Simulation summary

PBEsol run on CaZn in Cmcm finished: total spin moment = 0.00 μB per formula unit
r2SCAN+rVV10 run on HfTi2B6 in C2/m finished: total spin moment = 0.00 μB per formula unit